Calculated properties

* ZrPdIn2 in P4/mmm: DFT (r2SCAN) energy above the ground-state hull 44 meV/atom, E_coh 4.17 eV per atom, total DOS at the Fermi energy 0.37 per eV per atom, γ_band 3.44 mJ/(mol K²), crystallographic density Dx 9.03 g cm⁻³
* Zr4NiGe in I422: PBEsol+DMFT electronic specific heat coefficient 16.824 mJ/(mol K²)
* BaPdPtAl5 in Imm2: DFT (r2SCAN) energy above the ground-state hull 1 meV/atom, E_coh 4.47 eV per atom, total DOS at the Fermi energy 0.28 per eV per atom, γ_band 5.28 mJ/(mol K²), crystallographic density Dx 5.98 g cm⁻³, formation enthalpy with spin-orbit coupling -0.747 eV per atom
* Ti-Si-Hf-O glass (cation ratio Ti:Si:Hf = 67:21:12): r2SCAN+rVV10 (remark: a learned potential made the glass) phonon contribution to the entropy at 300 K 2.00 k_B per atom, phonon zero-point energy 80.6 meV/atom
* cobalt antimony sulfide (CoSbS) in Pbca: DFT (r2SCAN) CV at 50 K 11.1 J/(mol K), CV at 100 K 34.5 J/(mol K), CV at 200 K 58.8 J/(mol K), CV at 298 K 66.9 J/(mol K), CV at 600 K 72.6 J/(mol K), CV at 1000 K 74.1 J/(mol K)
* Zr2ZnAl3 in R-3m: DFT (r2SCAN) energy above the ground-state hull 0.0 meV/atom, E_coh 4.52 eV per atom, total DOS at the Fermi energy 0.42 per eV per atom, γ_band 6.00 mJ/(mol K²), crystallographic density Dx 5.27 g cm⁻³
* Fe7Co8Sn in Pm-3m: r2SCAN, harmonic edge wavenumber ratio ν_high/ν_low for the first gap in the r2SCAN lattice vibration spectrum (1 in the absence of a gap) 1, vibrational zero-point energy at the r²SCAN level 41.0 meV/atom, lattice vibrational entropy (r2SCAN, T = 298 K) 410 J/(mol K)
* Li6TiSi in P4/nmm: PET-MAD, harmonic, on a structure that the potential relaxed and DFT didn't upper-to-lower edge frequency ratio of the lowest phonon band gap (machine-learning potential, 1 if no gap) 1, MLIP zero-point energy E_ZPE 46.1 meV/atom, vibrational entropy at 298 K by a learned potential 196.0 J/(mol K)